First-principles data

Formula; Space group; Functional; Fröhlich electron-phonon coupling parameter for holes; Binding energy of the hole polaron [meV]; Polaron mass for holes [m_e]
MoW2Se2S4; P3m1; r2SCAN+rVV10 and r2SCAN; 0.017; 0.64; 0.83